Computed values

- Sn₃Te₄ [R-3m], (0001)-oriented surface, Te termination above Sn: r²SCAN+rVV10 cleavage energy 21.6 meV/Å^2, mean of the two principal surface stresses (tension positive) 0.1 N/m